First-principles data

ScHfAg [C2/m, #12]
functional: DFT (r2SCAN)
ε1 at 633 nm: -5.5
ε2 at 633 nm: 22